## Na2Cr2O7 (P-1)
r2SCAN results
ΔE_hull: 0.0 meV atom⁻¹
E_coh: 4.59 eV atom⁻¹
density: 2.78 g/cm3
experiment: cohesive energy = 4730.6 kJ/mol, or 4.4572 eV per atom (enthalpy of atomisation at 298 K), density = 2.52 g/cm³ (286 K)

## NpBi2K3Te6 (C2/m)
r2SCAN+rVV10 results
E_coh: 3.28 eV atom⁻¹
density: 5.82 g/cm3
formation energy E_f calculated with spin–orbit coupling (SOC): -0.897 eV atom⁻¹

## YbHgSn (P63mc), -2% biaxial strain in the (0001) plane
MACE-MPA-0 (machine-learned potential) results
lowest ω_opt(Γ) (< 0 if imaginary): 60.72 1/cm

## Ir4Zr7Y3 (C2/m)
r2SCAN results
enthalpy of formation: -0.62 eV atom⁻¹

## Ag2Rb3Br7 (I4/mmm)
HSE06 results
calculated band gap Eg: 0.00 eV

## Pd2RuY8 (C2/m)
r2SCAN results
average Bader volume per Y atom: 20.7 Å3
average Bader volume per Ru atom: 44.2 Å3
average Bader volume per Pd atom: 38.7 Å3

## Sc2Ba2O5 (Pbam)
r2SCAN+rVV10 results
density: 5.30 g/cm3
energy above the lowest-energy combination of other phases: 21 meV atom⁻¹
E_coh: 6.50 eV atom⁻¹

## Zn4Sr2Ba2Si3Ge (I4mm)
r2SCAN+SOC results
cell volume per atom: 24.7 Å3/atom

## SrTlPO4 (P2_1/m)
r2SCAN+rVV10 results
nearest-neighbour P–O distance: 1.54 Å
nearest-neighbour Sr–O distance: 2.47 Å
nearest-neighbour Tl–O distance: 2.68 Å

## Zr8C5N3 (R-3m)
r2SCAN results
worst-axis resistivity scaling figure of merit ρ0 × λ: 13.5 ×10⁻¹⁶ Ω m²

## Na2PbB2O6 (R-3)
r2SCAN results
ΔE_hull: 0.0 meV atom⁻¹
E_coh: 5.17 eV atom⁻¹
density: 4.94 g/cm3
formation energy E_f calculated with spin–orbit coupling (SOC): -2.020 eV atom⁻¹

## InNiCu2 (P3m1)
r2SCAN results
enthalpy of formation: -0.09 eV atom⁻¹